Simulation summary

As3S6Sc (100) surface (P2_1/m, #11), outermost layer As, subsurface 2 S / r2SCAN+rVV10 / azimuthally averaged tensile surface stress: 0.4 N/m
AlSSi (R-3m, #166) / HSE06 / calculated direct gap Eg^dir: 2.14 eV / theoretical density: 2.09 g cm⁻³ / decomposition energy (negative if stable): 3 meV atom⁻¹
Co3Ga2Gd (P6/mmm, #191) / r2SCAN / modulus of rigidity: 49 GPa
BeMgSe2 (I-42d, #122) / DD-RSH-CAM / calculated E_gap: 4.20 eV
Ni2Sn2Zn3 (20-21) surface (P6_3/mmc, #194), NSP calculation / r2SCAN (remark: perhaps lowered by a distortion) / E_surf: 0.92 J/m^2
CaLa2GeN (P4/mmm) / r2SCAN / imaginary dielectric function ε2 (interband only) at 3 eV: 13 / imaginary dielectric function ε2 (interband only) at 5 eV: 8.1
P63mc CdSe(10-10) on P-3m1 Ge2Sb2Te5(0001) / r2SCAN+rVV10 with HSE06 band edges / valence band offset of CdSe with respect to Ge2Sb2Te5: -0.895 eV / conduction band offset of CdSe with respect to Ge2Sb2Te5: 0.229 eV
interface between Cr(110) and Si2N2O(110) (sinoite type) / r2SCAN+rVV10 / interfacial separation: 1.82 Å
V12Cr (R-3m) / r2SCAN / V/N: 13.7 A^3/atom
C16H16N2O2 (P-1, #2) / r2SCAN+rVV10 / Vzz at the O nucleus: -14.6 ×10²¹ V/m² / electric field gradient asymmetry η at the oxygen nucleus: 0.28 / O quadrupolar coupling magnitude: 9.03 MHz / highest O NQR frequency: 2.67 MHz / Vzz at the N nucleus: -6.24 ×10²¹ V/m² / electric field gradient asymmetry η at the nitrogen nucleus: 0.39
PPdY (Pnma, #62) / r2SCAN / density of states at the Fermi level: 0.026 per eV per atom
V2O3(SeO3)2 (P21/c), C on O's site, site 4e at 0.06 0.54 0.84, in the growth that favours it most / r2SCAN+rVV10 with HSE06 band edges (remark: further charges may be stable) / defect formation energy at the valence band maximum (q = +4): -2.41 eV / defect formation energy at the valence band maximum (q = +2): 1.49 eV / defect formation energy at the valence band maximum (q = +1): 3.69 eV / defect formation energy at the valence band maximum (q = 0): 6.58 eV
BaLaMnNbO6 (P1, #1), at T = 300 K / r2SCAN+U / frequency below which phonons contribute 50% of κL: 49 cm^-1 / frequency below which phonons contribute 90% of κL: 176 cm^-1
MnSe8Ti4 (001) surface (F-43m, #216), 5.2 Å thick / PBEsol+DMFT / maximum PM-phase persistent d-shell moment: 4.377 μB / largest instantaneous d-shell moment m_inst: 4.434 μB
Sr-åkermanite (MgO7Si2Sr2) / r2SCAN / highest polar longitudinal optical phonon frequency: 1076 cm^-1
GeInSb (R3m, #160) / LDA / bulk modulus: 35 GPa